H4 Li4 O3 S1 (Pm) | hybrid DFT (HSE06) | unit cell volume (12 atoms) 114.7 Å³ | volume per atom 9.561 Å³
chalcopyrite cadmium tin phosphide (I-42d) | LAK | unit cell volume 427.0 Å³ | number of formula units Z 4